crystal; symmetry; system; functional; remark; result
BiCrTb6Te; #174; -; r2SCAN; -; cell volume per atom 28.8 Å3/atom
ordered Si1.5Ge0.5C; #119; -; N12; -; DOS near EF (about ±0.2 eV) 0.181 states/eV per atom
K2MgSe4Sn; #121; -; r²SCAN+rVV10 shifted to the HSE06 gap; -; "refractive index perpendicular to the c axis at 589 nm 2.36; refractive index at 589 nm for light polarized along c 2.56"
a-Si38B4.2O8.7N49.1; -; -; r²SCAN with HSE06's shift; a learned potential made the glass; "theoretical Tauc optical gap 4.239 eV; refractive index at 633 nm 1.971"
hexagonal lanthana; #164; Hf dopant on a La site paired with an Y dopant on a La site; HSE06; -; "(0/+) CTL above the VBM 4.84 eV; acceptor ionization energy (−/0) 4.88 eV"
Al4Ca3Sn2; #189; -; r2SCAN; -; theoretical band gap with SOC 0.00 eV
Au2Cu3Ti; #194; -; r2SCAN; the magnetic order is undecided; magnetic moment per atom 0.12 μB/atom
zinc chromate (ZnCrO4); #63; -; r2SCAN; -; "ratio of bulk to shear moduli (K/G) 1.86; longitudinal elastic wave velocity (vl) 5.71 km s⁻¹; transverse sound velocity 3.19 km s⁻¹; Debye sound velocity vD 3.55 km s⁻¹; T_Debye 463 K; minimum lattice thermal conductivity 1.3 W/m·K"